IrNiO₄ (Cmmm) was studied in r2SCAN, where its total spin moment equals 0.00 μB/formula unit.
Within r2SCAN, AlMn₃ (I4/mmm) is found to have a total magnetic moment of 2.02 μB per formula unit.
Within r2SCAN, Au₂Na₈Te₅Cl₃₀ (P1̄) is found to have a magnetic moment per formula unit of 0.00 μB.
Within r2SCAN+rVV10, lithium ditungstate (Li₂W₂O₇) (P1̄) is found to have a total magnetic moment per formula unit of 0.00 μB.
chromium silicon telluride (CrSiTe₃) (R3̄) was studied in vdW-DF-cx, where its magnetic moment equals 3.0 μB/formula unit.
YSc2Zr2Si3 (Cmcm) was studied in r2SCAN, where its net moment equals 0.00 μB/formula unit.
Within r2SCAN+rVV10, CuAg₂PO₄ (P2₁/m) is found to have a magnetic moment of 0.00 μB per formula unit.
NiMg₃O₄ (Pm3̄m) was studied in r2SCAN, where its total magnetic moment per formula unit equals 0.00 μB.
AlCd₂AgTe₄ (I4̄2m) was studied in r2SCAN+rVV10, where its total magnetic moment equals 0.00 μB per formula unit.
Within LDA, Co₈W (I4/mmm) is found to have a net moment per formula unit of 8.64 μB.
Within WC, Zn₃FeZr₂ (R3̄m) is found to have a total magnetic moment per formula unit of 0.00 μB.
FeSr₂O₃Cl (P4/nmm) was studied in r2SCAN+U, where its total magnetic moment equals 0.00 μB/formula unit.